First-principles data

r²SCAN gives CaHfV2O8 (I-4m2, tetragonal) an E_hull of 5 meV/atom, an E_coh per atom of 6.44 eV atom⁻¹, a calculated density of 4.98 g/cm^3 and a ΔE_f with SOC of -3.066 eV atom⁻¹.

r²SCAN gives PrY3V4O16 (C222, orthorhombic) an E_hull of 6 meV/atom and a calculated density of 4.38 g/cm^3.